When ZrFe3Co3Ga6 (#2) is calculated with r2SCAN meta-GGA, the conventional cell volume is 177.1 Å³ and the number of formula units Z is 1.

We ran r2SCAN meta-GGA on RhTi4N3 (#107) and found that its cell volume V (Z = 2) is 175.0 Å³.

We ran DFT (PBEsol) on Ba2Pd2SeS3 (#6) and found that its conventional cell volume (8 atoms) is 203.0 Å³ and its volume per atom is 25.38 Å³.

When ferrocolumbite (FeNb2O6) is calculated with r2SCAN meta-GGA, the unit cell volume is 410.0 Å³ and the number of formula units Z is 4.

When LaNbN2 (#62) is calculated with r2SCAN meta-GGA, the unit cell volume is 226.1 Å³, the number of formula units Z is 4 and the volume per atom is 14.13 Å³.

We ran r2SCAN meta-GGA on BaNb5O8 (#83) and found that its cell volume V (14 atoms) is 180.6 Å³.

When TiTaAl2C4 (#12) is calculated with DFT (PBEsol), the cell volume (16 atoms) is 162.0 Å³.

We ran SevenNet-l3i5 (machine-learned potential) on NiAl2Cu3 (#47) and found that its volume of the conventional unit cell (Z = 1) is 73.99 Å³.

When Y2Ga2Se (R-3m) is calculated with SevenNet-0 (machine-learned potential), the volume of the unit cell (hexagonal axes, 15 atoms) is 341.1 Å³ and the volume per atom is 22.74 Å³.

When ThCu2Sb2 (#164) is calculated with r2SCAN meta-GGA, the cell volume V (Z = 1) is 117.9 Å³.

When L12 Pt3Zn (Pm-3m) is calculated with PET-OMAD-S (machine-learned potential), the volume of the unit cell is 58.08 Å³ and the number of formula units Z is 1.

We ran r2SCAN meta-GGA on Cd3HgZn2Te6 (#156) and found that its unit-cell volume (Z = 1) is 396.2 Å³.

When C14 ScMn2 (#194) is calculated with DFT-LDA, the volume of the unit cell (12 atoms) is 155.1 Å³.

When SrZnO2 (#62) is calculated with HSEsol, the volume of the unit cell is 213.4 Å³ and the number of formula units Z is 4.

When AlNi2 (#139) is calculated with PET-OMAD-S (machine-learned potential), the unit cell volume is 67.34 Å³ and the number of atoms in the cell is 6.

We ran r2SCAN+U on AlTiW2O8 (#2) and found that its cell volume V (Z = 2) is 251.8 Å³.

We ran vdW-DF-C09 on GaAl2NP2 (P3m1) and found that its cell volume V (Z = 1) is 103.6 Å³ and its volume per atom is 17.26 Å³.

We ran r2SCAN meta-GGA on La4Sc (#139) and found that its volume of the conventional unit cell (10 atoms) is 344.0 Å³.

When IrNiCuGa3 (P4mm) is calculated with SevenNet-0 (machine-learned potential) (remark: doubtful: it relaxed to a cell whose proportions differ from the given one's by over 8%), the volume of the unit cell (Z = 1) is 81.93 Å³.

When In3AlP2Sb2 (#160) is calculated with DFT (PBEsol), the volume of the unit cell (hexagonal axes) is 683.3 Å³ and the number of atoms in the cell is 24.

We ran MACE-MPA-0 (machine-learned potential) on antiperovskite Co3ZnC and found that its volume of the conventional unit cell (Z = 1) is 52.09 Å³ and its volume per atom is 10.42 Å³.

When TiTa2NbMo4 (#166) is calculated with MACE-MPA-0 (machine-learned potential), the volume of the conventional unit cell (hexagonal axes) is 402.4 Å³, the number of atoms in the cell is 24 and the volume per atom is 16.77 Å³.

We ran HSE06 hybrid DFT on Zn2Mn3O8 (#186) and found that its conventional cell volume (Z = 2) is 264.4 Å³.

We ran PET-OMAD-S (machine-learned potential) on TaN (#194) and found that its unit-cell volume (Z = 4) is 85.09 Å³.